Within DFT (LDA), the copper cobalt phosphide CuCoP (space group P4/nmm) is found to have a net magnetic moment of 0.00 μB per formula unit. the yttrium hafnium niobium oxide YHf2NbO8 (space group P2/c) was studied in DFT (r2SCAN), where its net magnetic moment equals 0.00 μB per formula unit. Within vdW-DF-cx, rock salt KBr (space group Fm-3m) is found to have a net magnetic moment of 0.00 μB per formula unit. Within hybrid DFT (HSE06), the bismuth cobalt iron oxide Bi2CoFeO6 (space group R3) is found to have a net magnetic moment of 0.00 μB per formula unit. the strontium nickel oxide SrNi3O4 (space group Pm-3n) was studied in DFT-PBE, where its net magnetic moment equals 0.07 μB per formula unit. Within DFT (r2SCAN), Sr2ZrMnO6 (space group Fm-3m) is found to have a net magnetic moment of 0.00 μB per formula unit. CrGe2O6 (space group P42/mnm) was studied in r2SCAN+U (remark: the magnetic order is undecided), where its net magnetic moment equals 0.00 μB per formula unit. Within r2SCAN+D3, CuNCl (space group P-3m1) is found to have a net magnetic moment of 0.00 μB per formula unit. Within DFT (r2SCAN), the Sc-Mg-Fe-Rh compound Sc2MgFeRh2 (space group P-3m1) is found to have a net magnetic moment of 0.00 μB per formula unit. the vanadium niobium oxide VNbO4 (space group Cmmm) was studied in MS2 (remark: other calculations of this phase find no net moment), where its net magnetic moment equals 1.91 μB per formula unit. Ag2ReF6 (space group P-3m1) was studied in DFT (r2SCAN) (remark: another spin order may be lower), where its net magnetic moment equals 3.00 μB per formula unit. Within DFT-PBE, the zirconium tantalum silicide ZrTaSi (space group Pnma) is found to have a net magnetic moment of 0.00 μB per formula unit. Within r2SCAN+rVV10, Ag(IO3)2 (space group P21/c) is found to have a net magnetic moment of 0.00 μB per formula unit. Within DFT (r2SCAN), rock salt MgO is found to have a net magnetic moment of 0.00 μB per formula unit. Within r2SCAN+rVV10, the gadolinium magnesium antimonide Gd2MgSb4 (space group P-4m2) is found to have a net magnetic moment of 0.00 μB per formula unit. Within r2SCAN+rVV10, Th2N2ICl (space group P4mm) is found to have a net magnetic moment of 0.00 μB per formula unit.